ScCoIrAl (space group #216); r2SCAN; size of the spin moment per cobalt atom with spin-orbit interaction included: 1.04 μB
Hf7Fe6Ge6H8 (space group #139); r2SCAN; modulus of rigidity: 69 GPa; elastic modulus (E): 180 GPa
Bi7CoAl8(BO3)16 (space group #5); r2SCAN; theoretical density: 4.12 g/cm³; energy relative to competing phases: 56 meV atom⁻¹; atomisation energy per atom: 5.99 eV per atom
Fe2ScSnO6 (space group #1); r2SCAN+U; NV (300 K): 1.3e+21 cm⁻³; energy offset ΔE to the next same-spin valence band: 1.56 eV; energy spacing ΔE between the α- and β-spin valence-band tops: 1.03 eV